| formula | space group | theory | result |
|---|---|---|---|
| Co5NbNiTa | P4/mmm | PET-OMat-S (machine-learned potential) | unit-cell volume 96.83 Å³; number of formula units Z 1 |
| hexagonal perovskite Ba5Nb4O15 | - | DFT-PBEsol | unit-cell volume 337.3 Å³; number of atoms in the cell 24; volume per atom 14.05 Å³ |
| Al4V | I4/m | DFT-r2SCAN | unit-cell volume (Z = 2) 148.9 Å³ |
| CsRbSrTe2O8 | R3m | DFT-PBEsol | unit-cell volume (hexagonal axes, Z = 3) 723.3 Å³ |
| FeNi6W | P4/mmm | DFT-PBEsol | unit-cell volume (Z = 1) 88.88 Å³ |
| CsO2Rb | C2/c | DFT-HSE06 | unit-cell volume 393.3 Å³; number of formula units Z 4 |
| löllingite-type ruthenium diarsenide | - | DFT-PBEsol | unit-cell volume (6 atoms) 99.43 Å³ |
| copper iron sulfide | I-42d | r²SCAN+rVV10 | unit-cell volume 284.3 Å³; number of atoms in the cell 16 |
| In3Sr5 | I4/mcm | DFT-r2SCAN | unit-cell volume (Z = 4) 1273 Å³; volume per atom 39.77 Å³ |
| F6NbV | I4/mmm | r²SCAN+U | unit-cell volume (16 atoms) 264.2 Å³; volume per atom 16.51 Å³ |
| AgCuGa2Se4 | I-42m | BEEF-vdW | unit-cell volume 396.7 Å³; number of atoms in the cell 16 |
| As2Ga5N2P | Imm2 | DFT-PBEsol | unit-cell volume 340.1 Å³; number of atoms in the cell 20; volume per atom 17.01 Å³ |
| Al3Co2 | P-3m1 | MEAM (force field) | unit-cell volume (5 atoms) 68.17 Å³ |
| Ag2Mo3O16Te3 | C2 | DFT-r2SCAN | unit-cell volume (Z = 2) 685.0 Å³ |
| InPbScSe6Te | C2 | r²SCAN+rVV10 | unit-cell volume (20 atoms) 565.8 Å³; volume per atom 28.29 Å³ |
| BaHgSe2 | Amm2 | PET-MAD-S 1.6 (machine-learned potential) | unit-cell volume 512.2 Å³; number of atoms in the cell 16 |